DFT results

r2SCAN+rVV10 run on C28H34CdN6O10 (P-1) finished: energy above the ground-state hull = 151 meV atom⁻¹, E_coh per atom = 4.84 eV atom⁻¹, ρ = 1.69 g/cc
r2SCAN+U+rVV10 run on FeH2I5 (P21/m) finished: energy above the ground-state hull = 94 meV atom⁻¹, ρ = 4.04 g/cc, formation energy with SOC = -0.058 eV atom⁻¹
r2SCAN run on Cs2As2OF10 (P21/m) finished: energy above the ground-state hull = 3 meV atom⁻¹, E_coh per atom = 3.81 eV atom⁻¹, ρ = 3.91 g/cc
r2SCAN run on TlSH (Cmcm) finished: energy above the ground-state hull = 16 meV atom⁻¹, E_coh per atom = 2.75 eV atom⁻¹, ρ = 5.90 g/cc, formation energy with SOC = -0.243 eV atom⁻¹
r2SCAN+U run on monoclinic radium vanadium fluoride (RaVF6) (C2/m) finished: energy above the ground-state hull = 0.0 meV atom⁻¹, ρ = 5.45 g/cc, formation energy with SOC = -3.542 eV atom⁻¹
r2SCAN+rVV10 run on Cs2US2Cl4 (C2/m) finished: energy above the ground-state hull = 103 meV atom⁻¹, E_coh per atom = 4.02 eV atom⁻¹, ρ = 4.24 g/cc, formation energy with SOC = -1.930 eV atom⁻¹
r2SCAN+U run on orthorhombic thallium uranium tungsten oxide (TlUWO6) (Imma) finished: energy above the ground-state hull = 48 meV atom⁻¹, ρ = 7.67 g/cc
r2SCAN run on orthorhombic barium magnesium silicide (Ba3MgSi2) (Ibam) finished: energy above the ground-state hull = 77 meV atom⁻¹, E_coh per atom = 3.25 eV atom⁻¹, ρ = 3.92 g/cc
r2SCAN+rVV10 run on rhombohedral rubidium holmium hafnium sulfide (Rb3Ho3HfS8) (R-3m) (remark: 4f levels left out) finished: energy above the ground-state hull = 3 meV atom⁻¹, ρ = 4.78 g/cc, formation energy with SOC = -2.110 eV atom⁻¹
r2SCAN run on rhombohedral AgNO3 (R-3c) finished: energy above the ground-state hull = 8 meV atom⁻¹, E_coh per atom = 3.53 eV atom⁻¹, ρ = 4.31 g/cc; vs experimental value: AgNO3 (orthorhombic, Pbca): density = 4352 kg/m³ (293 K)
r2SCAN+rVV10 run on Tl3Y2SbS6 (C2/m) finished: energy above the ground-state hull = 11 meV atom⁻¹, E_coh per atom = 4.37 eV atom⁻¹, ρ = 5.95 g/cc, formation energy with SOC = -1.245 eV atom⁻¹
r2SCAN run on hexagonal barium yttrium titanium oxide (Ba6Y2Ti4O17) (P63/mmc) finished: energy above the ground-state hull = 0.0 meV atom⁻¹, E_coh per atom = 6.46 eV atom⁻¹, ρ = 5.37 g/cc
r2SCAN+rVV10 run on orthorhombic C8H8Cl4N4Pt (Cmce) finished: energy above the ground-state hull = 268 meV atom⁻¹, E_coh per atom = 4.60 eV atom⁻¹, ρ = 2.73 g/cc, formation energy with SOC = -0.163 eV atom⁻¹
r2SCAN run on triclinic potassium tantalum fluoride (K2TaF8) (P-1) finished: energy above the ground-state hull = 82 meV atom⁻¹, E_coh per atom = 4.60 eV atom⁻¹, ρ = 3.25 g/cc, formation energy with SOC = -3.078 eV atom⁻¹
r2SCAN+rVV10 run on triclinic Li3Sb11S18 (P1) finished: energy above the ground-state hull = 3 meV atom⁻¹, E_coh per atom = 3.34 eV atom⁻¹, ρ = 4.21 g/cc, formation energy with SOC = -0.485 eV atom⁻¹
r2SCAN+rVV10 run on C5H5ClN2 (P21/c) finished: energy above the ground-state hull = 277 meV atom⁻¹, E_coh per atom = 4.80 eV atom⁻¹, ρ = 1.56 g/cc